Computed values

[r²SCAN] orthorhombic La3Cu4 intermetallic (Immm) (remark: the magnetic order is undecided): total spin moment = 0.62 μB per formula unit